Simulation summary

Cu8KSe8 (Cmmm, #65), ion: K, by: vacancy, directions: 1 by a learned potential (on structures that it relaxed and DFT didn't) → activation energy for potassium migration by the vacancy mechanism along the most favourable path, from a machine-learned interatomic potential 0.59 eV